Calculated properties

- GaAlB2P4 (space group Amm2), -3% biaxial strain in the (001) plane, other dimensions held: r²SCAN lowest optical-branch frequency at the BZ center (negative for an imaginary mode) 105.2 cm⁻¹
- LiAgGa2S4 (space group I-42m), ε_biax = +2.4% in the (001) plane, all other strains zero: r²SCAN lowest optical-branch frequency at the BZ center (negative for an imaginary mode) 59.97 cm⁻¹